DFT results

## Pd3Au2Ge in Cmmm
r²SCAN results
plasma frequency: 5.12 eV
rms Fermi velocity: 6.55 ×10⁵ m/s
resistivity times mean free path: 13.3 ×10⁻¹⁶ Ω m²
lowest plasma frequency: 4.58 eV
highest plasma frequency: 5.76 eV
resistivity times mean free path along best axis: 11.5 ×10⁻¹⁶ Ω m²

## orthorhombic VNiP2 in Pnma
r²SCAN results
colour CIELAB (L*): 75
colour CIELAB (a*): -1
colour CIELAB (b*): 2
colour CIELAB (C*): 2

## monoclinic Sc2Mn3Ir in C2/m
r²SCAN results
bulk modulus: 101 GPa

## orthorhombic K2CdTe2 in Ibam
r2SCAN+rVV10 results
computed band gap: 2.3 eV

## monoclinic RaSrGdBiO6 in C2/c
r²SCAN results
electrons per atom (filled shells, Bi 6p): 1.1
band centre from the valence band top (filled shells, Bi 6p): -3.60 eV
electrons per atom (filled shells, O 2p): 5.1
band centre from the valence band top (filled shells, O 2p): -1.45 eV

## orthorhombic Si2Te in Cmcm
HSE06+SOC results
undoped Seebeck coefficient (a, 300 K): -37 μV/K
undoped Seebeck coefficient (a, 600 K): -33 μV/K
undoped Seebeck coefficient (a, 900 K): -28 μV/K
undoped Seebeck coefficient (b, 300 K): 248 μV/K
undoped Seebeck coefficient (b, 600 K): 224 μV/K
undoped Seebeck coefficient (b, 900 K): 186 μV/K

## ScCrN2 in R-3m, at 300 K
r²SCAN results
frequency below which heat is carried (50%): 150 cm-1
frequency below which heat is carried (90%): 319 cm-1

## LiY5Mo2O12 in Cm
r2SCAN+U shifted to the HSE06 gap results
refractive index at long wavelengths: 2.14
electronic permittivity: 4.56
refractive index at 589 nm: 2.22
birefringence at long wavelengths: 0.125
birefringence at 589 nm: 0.183
onset of direct absorption at 1 per μm: 1.94 eV

## tetragonal Ba2RuHgN in P4/mmm
r²SCAN results
density: 7.594 g/cm³
mean distance to the nearest neighbour: 2.622 Å
lattice constant a: 5.814 Å
lattice constant c: 3.820 Å
mean distance from the Hg site to its 22 nearest neighbours: 4.008 Å

## triclinic Na3MgHP2O8 in P-1
r²SCAN results
electron mass (at 16° from [101]): 0.48 m_e
electron mass (at 19° from [1−1−1]): 0.50 m_e
electron mass (at 10° from [110]): 0.52 m_e

## tetragonal LaZnAl2Si in I4mm
r²SCAN results
superconducting gap: 0.29 meV
gap spread: 28 %
London penetration depth: 50 nm
coherence length: 290 nm
Sommerfeld coefficient with phonon enhancement: 8.6 mJ/(K² mol of formula units)
states of both spins at Fermi level: 0.48 per eV per atom

## monoclinic PdZn2 in C2/c
r²SCAN results
reflectance (450 nm): 51 %
reflectance (550 nm): 62 %
reflectance (633 nm): 63 %
reflectance (650 nm): 64 %

## monoclinic NaLiCu2Si4O12 in C2/m
r2SCAN+U results
magnetic moment: 0.0 μB per atom

## monoclinic SrCuAs2O7 in P21/c
r2SCAN shifted to the HSE06 gap results
refractive index at 589 nm (nearly perpendicular to the bc plane): 1.73
refractive index at 589 nm (along b): 1.75
refractive index at 589 nm (at 5° from c): 1.76

## tetragonal CaAg2Ge2 in P4/nmm
r²SCAN results
nearest neighbours (Ag–Ge): 2.50 Å
nearest neighbours (Ca–Ge): 3.25 Å

## rhombohedral ZnMn4O8 in R-3m
r2SCAN+U results
remark: may be too low, without LO-TO splitting
highest phonon frequency: 640 cm-1

## tetragonal Zr3TcHg2 in P4/mmm
r²SCAN results
magnetic moment: 0.0 μB per atom

## hexagonal Na2OsO4 in P-62m, n-type carriers
HSE06+SOC results
remark: The electrons are so heavy that they may hop rather than move in bands, which the calculation assumes
highest power factor over relaxation time (300 K): 4.3 ×10¹⁰ W/(m K² s)
highest power factor over relaxation time (600 K): 7.7 ×10¹⁰ W/(m K² s)
highest power factor over relaxation time (900 K): 8.3 ×10¹⁰ W/(m K² s)

## LaBi2O4I in P4/mmm
r²SCAN results
rms displacement at 298 K (La, c): 0.095 Å
rms displacement at 298 K (La, perpendicular to c): 0.071 Å
rms displacement at 298 K (Bi, c): 0.084 Å
rms displacement at 298 K (Bi, perpendicular to c): 0.081 Å
rms displacement at 298 K (O, c): 0.102 Å
rms displacement at 298 K (O, perpendicular to c): 0.084 Å

## orthorhombic La2PtAu in Pmc21
HSE results
remark: doubtful: it includes the strain energy of another functional's geometry
formation energy: -1.1 eV per atom

## BeSnN2 in I-42d
r²SCAN results
mean Bader basin volume (Be): 1.6 Å³
mean Bader basin volume (Sn): 13.2 Å³
mean Bader basin volume (N): 14.6 Å³

## tetragonal Ti5NbNi4 in P4/mmm
r²SCAN results
plasma frequency: 3.74 eV
rms Fermi velocity: 2.97 ×10⁵ m/s
resistivity times mean free path: 11.3 ×10⁻¹⁶ Ω m²
lowest plasma frequency: 2.40 eV
highest plasma frequency: 4.25 eV
resistivity times mean free path along best axis: 8.84 ×10⁻¹⁶ Ω m²

## P63mc InN(11-20) on C2/c V2Se9(110)
r2SCAN+rVV10 with HSE06 band edges results
valence offset (film less substrate): -0.388 eV
conduction offset (film less substrate): -1.24 eV

## cubic Ca4Al6O13 in I-43m, point defect V_O, site 2a at 0 0 0
r2SCAN with HSE06 band edges results
remark: further charges may be stable
unpaired electrons (charge +2): 0.00
unpaired electrons (charge +1): 1
unpaired electrons (charge 0): 0.00

## LaAu5Ga3 in Cmcm
r²SCAN results
electrons per atom (filled shells, La 5d): 1.9
band centre from the Fermi level (filled shells, La 5d): -2.62 eV
electrons per atom (filled shells, La 4f): 0.2
band centre from the Fermi level (filled shells, La 4f): -2.06 eV
electrons per atom (filled shells, Au 5d): 9.6
band centre from the Fermi level (filled shells, Au 5d): -5.09 eV

## triclinic Cs6Ta5ReOCl4F30(01-1) surface in P1
r2SCAN+rVV10 results
remark: perhaps lowered by a distortion
surface energy: 0.2 J/m²

## trigonal KCdZn2(BO3)2F(10-10) surface in P-31c, Zn2F (out of Zn2B2O2F) termination above 2 O, B2O2 (out of Zn2B2O2F) and 2 O, from the bulk band edges
HSE results
surface electron affinity: 2.6 eV

## trigonal Zr6CN2(2-1-11) surface in P-31m
r²SCAN results
work function: 3.4 eV

## RbK2IF8 in I-4m2
HSE results
computed band gap: 5.5 eV

## Ge–Se–S glass (9 at.% Ge, 75 at.% Se and 16 at.% S)
r2SCAN+rVV10 results
remark: a learned potential made the glass; this method failed its lab check; its conductivities tend to be low
Allen-Feldman thermal conductivity (100 K): 0.120 W/(m K)
Allen-Feldman thermal conductivity (150 K): 0.125 W/(m K)
Allen-Feldman thermal conductivity (200 K): 0.127 W/(m K)
Allen-Feldman thermal conductivity (250 K): 0.128 W/(m K)
Allen-Feldman thermal conductivity (400 K): 0.130 W/(m K)
Allen-Feldman thermal conductivity (500 K): 0.130 W/(m K)

## Ag(111) on PbF2(110) (fluorite structure)
r2SCAN+rVV10 with HSE06 band edges results
electron barrier: 2.50 eV

## Ti5Si3N in P63/mcm
r²SCAN results
mean interband ε2 from 800 to 2500 nm: 31